First-principles data

| compound | symmetry | functional | result |
|---|---|---|---|
| CoMg3Zn5 | #189 | DFT (PBEsol) | cell volume (Z = 1) 137.5 Å³ |
| HfSe2 | #194 | DFT-LDA | cell volume 141.2 Å³; number of formula units Z 2 |